First-principles data

| Formula | Symmetry | Theory | Remark | Calculated absorption onset energy minus bandgap [eV] | Direct optical absorption onset E_onset at 10 μm⁻¹ [eV] | Coefficient of direct absorption for 589 nm light [per μm] | Limiting efficiency of a 0.5-micrometre-thick solar cell based on the direct absorption spectrum [%] |
|---|---|---|---|---|---|---|---|
| SnHfTe4 | Cmc2_1 | r2SCAN+rVV10 shifted to the HSE06 gap | - | 0.45 | 1.51 | 19 | 14.4 |
| RbNaRuO4 | P21/m | r2SCAN shifted to the HSE06 gap | - | 0.05 | 2.83 | 0.00 | 6.8 |
| UCs2Sb2S6 | C2/m | r2SCAN+rVV10 shifted to the HSE06 gap | - | 0.32 | 2.15 | 4.7 | 19.0 |
| TiMn7Ca7SrO24 | R3m | r2SCAN+U shifted to the HSE06 gap | - | 0.60 | 2.71 | 0.0051 | 8.8 |
| Rh2La5O12 | C2/m | r2SCAN shifted to the HSE06 gap | - | 0.06 | 0.80 | 14 | 19.5 |
| MgBi4O8 | P-1 | r2SCAN shifted to the HSE06 gap | - | 0.18 | 2.26 | 4.4 | 22.1 |
| RbEuSb | P4/nmm | r2SCAN+rVV10 shifted to the HSE06 gap | - | 0.02 | 1.75 | 13 | 29.9 |
| ZrIn2F6 | P-3m1 | r2SCAN shifted to the HSE06 gap | - | 1.09 | 2.91 | 0.00 | 4.1 |
| SmCrS3 | Pnma | r2SCAN shifted to the HSE06 gap | 4f levels left out | 0.64 | 2.18 | 7.0 | 18.1 |
| Sr2BaNa3Sb3 | Amm2 | r2SCAN+rVV10 shifted to the HSE06 gap | - | 0.11 | 2.22 | 6.1 | 26.8 |
| UI3Cl | C2/m | r2SCAN+rVV10 shifted to the HSE06 gap | - | 0.23 | 3.08 | 0.11 | 16.7 |
| CaCo3O13P3 | P2_1/m | r2SCAN+U shifted to the HSE06 gap | - | 0.06 | 2.93 | 0.00 | 14.8 |